monoclinic NaSbS₂ (Pm) / PET-OMat-S (machine-learned potential) / volume of the unit cell (Z = 1): 99.73 Å³
fluorite-type PtAl₂ / HSE / volume of the unit cell (12 atoms): 205.9 Å³
trigonal TaSi₃C₄ (P3m1) / LDA / volume of the unit cell: 89.47 Å³ / number of atoms in the cell: 8
Ba2GaRhSe5 (P-1) / r²SCAN / volume of the unit cell: 499.5 Å³ / number of atoms in the cell: 18 / volume per atom: 27.75 Å³
orthorhombic InAlAsP (P222₁) / PET-MAD-S 1.6 (machine-learned potential) / volume of the unit cell (8 atoms): 193.8 Å³
rhombohedral S / vdW-DF2 / volume of the unit cell (hexagonal axes): 478.3 Å³ / number of atoms in the cell: 18
orthorhombic MgZn₃F₈ (Immm) / r²SCAN / volume of the unit cell: 272.7 Å³ / number of formula units Z: 2
Zr3Se (I-4) / r2SCAN+D3(BJ) / volume of the unit cell: 653.3 Å³ / number of atoms in the cell: 32
Hf2ZrGe2O10 (R3m) / PET-OMat-S (machine-learned potential) / volume of the unit cell (hexagonal axes, 45 atoms): 467.3 Å³
TiBiTe2 (P-6m2) / rSCAN / volume of the unit cell: 119.3 Å³ / number of atoms in the cell: 4
orthorhombic SbTe₃ (Pmmm) / r2SCAN+rVV10 / volume of the unit cell (4 atoms): 125.5 Å³
cubic Al₃Pt (Pm3̄m) / r2SCAN+rVV10 / volume of the unit cell: 58.92 Å³ / number of formula units Z: 1 / volume per atom: 14.73 Å³
trigonal CsAu₃Se₂ (P3̄m1) / r²SCAN / volume of the unit cell (Z = 1): 188.9 Å³
Sn2Zn2Se3Te (Pmmm) / PET-OMat-S (machine-learned potential) / volume of the unit cell: 201.3 Å³ / number of atoms in the cell: 8
Ba2SrLaRuZnO8 (Amm2) / SevenNet-0 (machine-learned potential) / volume of the unit cell: 429.1 Å³ / number of formula units Z: 2
hexagonal MoSeTe (P6̄m2) / PBE+D3(BJ) / volume of the unit cell (6 atoms): 130.9 Å³